DFT results

Calculations on monoclinic Hf2ZrTaN4 in P2/m with r2SCAN yield a second-order elastic constant C44 of 209 GPa, a second-order elastic constant C55 of 207 GPa, a second-order elastic constant C66 of 163 GPa, a second-order elastic constant C15 of -65.1 GPa, a second-order elastic constant C25 of 66.8 GPa and a second-order elastic constant C35 of 2.5 GPa. Calculations on KCr3S5 in C2/m with r2SCAN yield a ratio of bulk modulus to shear modulus of 1.53, a longitudinal sound velocity of 5.63 km s⁻¹, a transverse speed of sound of 3.32 km s⁻¹, an average acoustic velocity of 3.68 km s⁻¹, a θ_D of 409 K and a minimum lattice thermal conductivity κ_min of 0.95 W m-1 K-1. With r2SCAN+rVV10, we obtain for P63/m Nb3S4(11-20) on Pnma NiGe(001) an interfacial work of separation of 1.39 J/m², a minimum atom–atom distance between film and substrate of 2.18 Å and a contact potential of 0.34 eV. Calculations on orthorhombic Mn24Fe5 in Fmm2 with r2SCAN (remark: metallic, and in good metals electrons carry most of the heat) yield a ratio of bulk modulus to shear modulus of 1.61, a longitudinal sound velocity of 4.43 km s⁻¹, a transverse speed of sound of 2.58 km s⁻¹, an average acoustic velocity of 2.86 km s⁻¹, a θ_D of 356 K and a minimum lattice thermal conductivity κ_min of 0.93 W m-1 K-1. Calculations on monoclinic Sr2CdSn3 in Cm with PBEsol yield a B_0 of 40 GPa. Calculations on tetragonal InGa6P7 in I-4m2 (+2% biaxial strain in the (110) plane) with HSE06 yield a computed min. direct gap of 2.134 eV, a strain-induced change in total energy of 7.054 meV per atom and an avg. in-plane stress (+ = tension) of 2.765 GPa. Calculations on orthorhombic ordered MgS0.2Se0.8 in Immm with PBEsol yield a ΔE_f of -1.3 eV per atom. Calculations on Im-3m Mo(110) on C2/c SrGa4O7(001) with r2SCAN+rVV10 (remark: this method failed a lab check: work of separation) yield an interfacial work of separation of 2.25 J/m². Calculations on orthorhombic RbK2AgF4 in Cmcm with r2SCAN yield a convex hull distance ΔE_hull of 58 meV per atom, an atomization energy per atom of 3.53 eV per atom and a density of 3.67 g/cc. With r2SCAN+rVV10 with HSE06 band edges, we obtain for Sb on Te's site in PtTeSe4 in C2/m (in the growth that favours it most) (remark: further charges may be stable) a formation energy in the +1 charge state with the Fermi level at the valence band maximum of -0.06 eV and a formation energy in the 0 charge state with the Fermi level at the valence band maximum of 0.04 eV. Calculations on fluorite-type chromium(IV) oxide in Fm-3m with LDA yield a ΔE_f of -2.0 eV per atom. Measurements on CrO2 (P42/mnm) find a formation enthalpy of -598 kJ/mol (298 K). Calculations on triclinic TaSb3O8 in P1 with r2SCAN yield a ΔE_f of -2.0 eV per atom. With r2SCAN, we obtain for tetragonal SrRhPtGa2 in P4/nmm an unscreened free-carrier plasma energy ħω_p of 4.42 eV, a minimum principal-axis bare plasma energy ħω_p,min of 3.15 eV, a lowest plasmon energy ħω_pl of 12.60 eV, a negative of the ratio of the real to the imaginary part of the permittivity at 633 nm of 0.44, a percentage of solar radiation absorbed by an opaque slab of 38 % and a fraction of daylight transmitted by a 10-nm-thick film of 26 %. Calculations on cubic Ba2BiScO6 in Fm-3m with HSE06 yield a computed E_g^dir of 3.48 eV, a bandgap calculated with spin–orbit coupling (SOC) of 3.50 eV and a computed smallest direct gap including spin–orbit coupling (SOC) of 3.52 eV. Calculations on cubic Sc4As3N in Pm-3m with r2SCAN yield a mean atomic volume of 19 Å3/atom. Calculations on tetragonal AgMgInF6 in P4_2nm with GW (G0W0 from r2SCAN) yield a computed band gap E_g of 5.3 eV.